Simulation summary

Formula & Method & Valence-band edge of Cs$_2$P$_3$ above that of SiC [eV] & Conduction-band edge of Cs$_2$P$_3$ above that of SiC [eV] \\
\hline
Cs$_2$P$_3$(001) grown on 4H SiC(10$\bar{1}$0) & r2SCAN+rVV10 with HSE06 band edges & 1.70 & -0.05 \\